Simulation summary

CaMn2NP in Cmcm by r²SCAN (remark: doubtful) => energy of formation -0.82 eV/atom